Computed values

formula & functional & refractive index at long wavelengths & electronic permittivity & refractive index at 589 nm & onset of direct absorption at 1 per μm [eV] & computed onset above band gap [eV] & onset of direct absorption at 10 per μm [eV] \\
\hline
filled skutterudite Fe$_{4}$NpP$_{12}$ & r2SCAN shifted to the HSE06 gap & 4.39 & 19.3 & 4.81 & 0.81 & 0.18 & 1.45 \\